CaYbBr4 (space group Cmmm) / r2SCAN shifted to the HSE06 gap + spin-orbit coupling / onset of direct absorption at 1 per μm: 2.85 eV / calculated onset above band gap: 0.04 eV / onset of direct absorption at 10 per μm: 3.43 eV / direct absorption at 589 nm: 0.00 per μm / efficiency of an ideal solar cell 0.5 μm thick by direct absorption: 6.2 %
BaZrI6 (space group C2/m) / r2SCAN+rVV10 / formation energy: -1.38 eV per atom
K2CdGeSe3S (space group Cm) / PET-OMat-S (machine-learned potential) / formation energy: -0.82 eV per atom
Sn5Ge2C3 (space group R3m) / LDA / formation energy: 0.62 eV per atom
FeVMoO7 (space group P-1), for T = 300 K / r2SCAN+U / median speed (heat carriers): 2.2 km/s
Ta2Si (space group P-3m1), (10-10) biaxial strain, ε = -3% / MACE-MPA-0 (machine-learned potential) / lowest optical phonon at the zone centre (negative if imaginary): 102.5 cm⁻¹
Cu2C2N2SeS (space group Pm), 1 + 1 superlattice / LDA / mean electron effective mass: 0.46 electron masses
C14H12N6O6Zn (space group P21/c) / r2SCAN+rVV10 / energy above hull: 199 meV/atom / cohesive energy: 5.07 eV/atom / density: 2.02 g/cm³
GeNb3Se6 (space group P63/mcm) / r2SCAN / volume: 22.4 Å³ per atom
Zr2NiP (space group P21/m), neutral zirconium vacancy, Wyckoff position 2e at (0.22, 0.25, 0.42), Zr-rich limit / r2SCAN / unrelaxed formation energy: 4.10 eV / change of net moment: 0.0 μB
Pd2Pt9Zn (space group P4/mmm) / r2SCAN / states at the Fermi level: 1.31 per eV per atom
Ba2PdO3 (space group Immm) / r2SCAN / electron density of states mass: 1.2 m_e / effective density of conduction states at 300 K: 3.5e+19 per cm³ / distance to the next conduction band: 2.34 eV / hole mass: 2.0 m_e / hole density of states mass: 4.1 m_e / effective density of valence states at 300 K: 2.1e+20 per cm³
Sr2CaAl (space group P4mm) / PBEsol+D3(BJ) / density of states within about 0.2 eV of the Fermi level: 1.029 states/eV per atom
Y2RhAgC (space group P4/mmm) / r2SCAN / states at the Fermi level: 0.28 per eV per atom
triclinic HZO(001) [baddeleyite (001)]/Ta3I7(001) / r2SCAN+rVV10 / work of separation: 0.243 J/m² / shortest distance across: 2.92 Å / interface dipole: 0.758 eV
magnesium heptaboride (001)/SnF3(111) / r2SCAN+rVV10 / work of separation: 3.04 J/m² / shortest distance across: 1.43 Å / interface dipole: -1.21 eV
TaW3N4 (space group Cmm2) / HSE06 / density of states within about 0.2 eV of the Fermi level: 0.377 states/eV per atom
Ag3PO4 (space group C2/c) / r2SCAN / mean electron effective mass: 0.58 electron masses
trigonal BaSi2 (space group P-3m1), uniaxial [0001] strain of +2.4% / PET-OMat-S (machine-learned potential) / lowest optical phonon at the zone centre (negative if imaginary): 145.4 cm⁻¹
AsP, germanium-on-arsenic substitution in a sheet, 12.5% Ge doping / HSEsol / calculated gap between filled and empty levels: 1.108 eV / net spin moment of the cell: 1 μB / largest spin moment on one atom: 0.211 μB
CaSnSi4O10 (space group P4/ncc) / r2SCAN / electron mass (in the ab plane): 0.92 m_e / electron mass (along c): 0.84 m_e
Pb3Bi2Po2S4 (space group R-3m) / HSE06+D3 / net magnetic moment: 0.00 μB per atom
IrGe2 (space group Fm-3m) / PET-OMat-S (machine-learned potential) / lowest optical phonon at the zone centre (negative if imaginary): 157.5 cm⁻¹
Zn4InGaO7 (space group P63/mmc), neutral Ga vacancy, Ga-rich / r2SCAN / formation energy: 8.69 eV